| crystal | symmetry | method | electronic heat capacity coefficient γ [mJ/(mol K²)] |
|---|---|---|---|
| CoPt4 | I4/m | PBEsol+DMFT | 63.15 |
| Mo₃VS₂Se₆ | P3m1, #156 | PBEsol+DMFT | 17.75 |